r²SCAN+U+rVV10 gives the cesium vanadium bromide Cs₂VBr₅ [I4mm] a cell volume V (16 atoms) of 607.7 Å³. PET-MAD-S 1.6 (machine-learned potential) gives the Ta-Ru-Cu compound Ta₃Ru₄Cu [Pmmm] a cell volume V of 120.6 Å³ and a number of atoms in the cell of 8.